[r2SCAN] VZr2CN2 (No. 44): D_calc = 6.686 g cm⁻³, ⟨dNN⟩ = 2.183 angstrom, unit-cell parameter a = 3.169 angstrom, unit-cell edge length b = 4.520 angstrom, c lattice constant = 9.482 angstrom, mean V-site bond distance (CN = 6) = 2.219 angstrom
[r2SCAN] SiP2O7 (No. 15): D_calc = 3.45 g cm⁻³, energy relative to the most stable decomposition products = 37 meV per atom, cohesive energy of the solid = 5.60 eV per atom; vs experiment: SiP2O7 (AIII, monoclinic, P21/c): density 3.046 g/cm³ (single crystal, X-ray density, X-ray diffraction)
[r²SCAN+U] LaCeCuO4 (No. 156): D_calc = 5.95 g cm⁻³, energy relative to the most stable decomposition products = 23 meV per atom
[r²SCAN+rVV10] HgBeO2 (P1): D_calc = 8.58 g cm⁻³, energy relative to the most stable decomposition products = 80 meV per atom, cohesive energy of the solid = 4.24 eV per atom
[r2SCAN] Cu13Ta4Nb8O36 (No. 12): D_calc = 5.69 g cm⁻³, cohesive energy of the solid = 6.00 eV per atom, density of states at the Fermi energy = 0.177 per eV per atom
[r2SCAN] Co0.65Nb0.06B0.29 metallic glass (remark: a learned potential made the glass): material density = 8.151 g cm⁻³, per-atom formation energy = -0.062 eV per atom
[r²SCAN+rVV10] a-Al0.8B0.2O1.5 (remark: a learned potential made the glass): material density = 3.04 g cm⁻³
[r²SCAN+rVV10] ScWAs3 (No. 139): D_calc = 7.15 g cm⁻³, energy relative to the most stable decomposition products = 297 meV per atom, cohesive energy of the solid = 4.76 eV per atom, density of states at the Fermi energy = 0.33 per eV per atom